Calculated properties

Calculations on Ca₂HfMgO₈Sc₂ in P2₁/c, monoclinic with r2SCAN yield a unit-cell volume of 653.0 Å³ and a number of formula units Z of 4. Calculations on AlNbRhRu in I4̄m2, tetragonal with HSE06 yield a volume of the conventional unit cell of 116.3 Å³ and a number of atoms in the cell of 8. Calculations on GaHf₄Mn in P4/mcc, tetragonal with r2SCAN yield a unit cell volume (12 atoms) of 231.1 Å³. Calculations on Be₂MgSSe₃Zn in Cm, monoclinic with r2SCAN yield a unit cell volume of 317.8 Å³ and a number of atoms in the cell of 16. Calculations on AlC₂Zr₃ MAX phase in P6₃/mmc, hexagonal with PBE yield a volume of the unit cell (Z = 2) of 193.8 Å³. Calculations on Ag₂Te₄TiTl₂ in P4₂/mcm, tetragonal with r2SCAN+rVV10 yield a unit-cell volume (Z = 2) of 566.1 Å³. Calculations on CrH₈Li₆ in Fm3̄m, cubic with r2SCAN yield a unit cell volume of 529.8 Å³ and a number of atoms in the cell of 60. With r2SCAN, we obtain for O₄RaSc₂ in C2/c, monoclinic a cell volume V of 1206 Å³, a number of formula units Z of 12 and a volume per atom of 14.36 Å³. Calculations on Hg₂MgTe₅Zn₂ in Imm2, orthorhombic with PBEsol yield a unit cell volume of 630.1 Å³ and a number of formula units Z of 2. With PBEsol+U, we obtain for cubic SZn a cell volume V (Z = 4) of 155.8 Å³. With r2SCAN, we obtain for V6CrRh in Cmmm a cell volume of 207.4 Å³ and a number of formula units Z of 2. Calculations on Si₂TiZr in Pmn2₁, orthorhombic with PBE yield a unit-cell volume of 130.8 Å³, a number of formula units Z of 2 and a volume per atom of 16.35 Å³.